| formula | space group | case | method | remark | result |
|---|---|---|---|---|---|
| Cl5 Ga1 Tl1 | P-1 | - | r2SCAN+rVV10 | - | convex hull distance ΔE_hull 30 meV/atom; atomisation energy per atom 2.94 eV per atom; ρ 3.65 g/cc; formation energy with SOC -1.211 eV per atom |
| Bi1 In1 O7 Y2 | Ama2 | - | r2SCAN meta-GGA | - | m_e* 0.43 m₀ |
| Ca2 Mg1 O3 | P-3m1 | Eu_Ca center, in the growth regime where the defect forms most readily | r2SCAN with HSE06 band edges | - | defect formation energy of the +2 charge state for E_F at the valence band edge -3.19 eV; defect formation energy of the +1 charge state for E_F at the valence band edge -2.68 eV; defect formation energy of the -1 charge state for E_F at the valence band edge 6.45 eV |
| Br5 Hg1 Rb1 Tl2 | I4/mcm | - | r2SCAN+rVV10 | - | Rb-site field-gradient asymmetry parameter 0.00; electric field gradient (EFG) V_zz at thallium nuclei -8.70 ×10²¹ V/m² |
| In7 Pt2 Y1 | I4/mmm | - | r2SCAN meta-GGA | - | worst-axis ρ_0λ 22.9 ×10⁻¹⁶ Ω m² |
| Hg3S2Se | Pmn21 | - | Stillinger-Weber (force field) | - | lowest zone-center optical phonon frequency (negative if imaginary) 36.28 1/cm |
| C12H13CuNO3 | P-1 | - | r2SCAN+rVV10 | - | conduction-band density-of-states effective mass 24 m₀; conduction-band effective DOS at room temperature 3e+21 cm⁻³; E(next same-spin CB) − E(lowest CB) 1.11 eV; m_h* 6.4 m₀; effective hole mass for density of states calculations 9.0 m₀; effective DOS N_v (T = 300 K) 6.8e+20 cm⁻³ |
| C3 N2 Zr5 | R-3m | (0001) surface plane, outermost layer a half-occupied layer of N, subsurface Zr, C and Zr | r2SCAN meta-GGA | - | work function Φ 4.7 eV |
| Ru1 Si2 V5 | P-4m2 | same cell size and shape as V5RuGe2 | r2SCAN meta-GGA | - | mean density of states in a window of roughly ±0.2 eV centred on E_F 0.504 states/eV per atom |
| Cu1 N2 P1 | I-42d | Vac_Cu center | HSE06 hybrid DFT | further charges may be stable | (-/0) acceptor level above the valence band 0.43 eV; (-/0) acceptor level below the conduction band 2.86 eV |
| Ag1 Cr1 O6 Te1 | Cc | evaluated at temperature T = 300 K | r2SCAN meta-GGA | - | percentage ratio of third-order to harmonic forces under classical thermal sampling 15; percent 4-phonon contribution to τ⁻¹ of heat-carrying phonons 6; percentage contribution of tunneling to thermal conductivity 4 |
| Mn1 O8 P2 | C2/c | evaluated at temperature T = 300 K | r2SCAN+U | - | κ_ph 8.9 W/(m·K); κ_L (isotopically pure) 8.9 W/(m·K); lattice thermal conductivity at a crystallite size of 100 nm 6.2 W/(m·K); lattice component of thermal diffusivity 4.3 mm²/s; C_V per unit volume 2.09 MJ/(m³ K); anharmonic phonon linewidth as a percentage of phonon frequency (weighted by heat capacity) 1.2 |